Simulation summary

Within r2SCAN, PdIr2Mg6 in P-3m1 is found to have a plasma frequency of 4.74 eV, a rms Fermi velocity of 8.04 ×10⁵ m/s, a resistivity times mean free path of 18.5 ×10⁻¹⁶ Ω m², a lowest plasma frequency of 4.01 eV, a highest plasma frequency of 5.06 eV and a resistivity times mean free path along best axis of 16.5 ×10⁻¹⁶ Ω m². Within r2SCAN shifted to the HSE06 gap, SrLa2SnO6 in R-3 is found to have an onset of direct absorption at 1 per μm of 5.86 eV, a calculated onset above band gap of 0.51 eV, an onset of direct absorption at 10 per μm of 6.04 eV, a direct absorption at 589 nm of 0.00 per μm and an efficiency of an ideal solar cell 0.5 μm thick by direct absorption of 0.0 %. MoCoSeO6 in P21212 was studied in r2SCAN+U+rVV10, where its density equals 4.99 g/cm³. Within r2SCAN+rVV10, Pd7Se2(1 0 -4) in P21/c is found to have a surface energy of 1.2 J/m2. Within r2SCAN, ordered Ta2.5Nb0.5S4 in Pm (at 1.5 GPa) is found to have a volume of 19 Å³/atom. Ti4Y3LaO12 in Pm was studied in r2SCAN+U, where its shear modulus equals 71.2 GPa, its Young's modulus equals 189 GPa, its Poisson ratio equals 0.33, its density equals 5.51 g/cm³, its hydrostatic bulk modulus equals 184 GPa and its universal anisotropy index equals 0.23. Cu9SrSi4 in I4/mcm was studied in r2SCAN, where its electrons per atom (filled shells, Cu 3d) equals 9.7, its band centre from the Fermi level (filled shells, Cu 3d) equals -3.71 eV, its electrons per atom (filled shells, Si 3p) equals 3.5 and its band centre from the Fermi level (filled shells, Si 3p) equals -4.12 eV. Within r2SCAN, Rh2MoV3 in Cmmm is found to have a field gradient Vzz (Mo) of 2.91 ×10²¹ V/m², a field gradient's asymmetry (Mo) of 0.16, a quadrupole coupling size (Mo) of 1.55 MHz and a highest NQR line (Mo) of 0.462 MHz.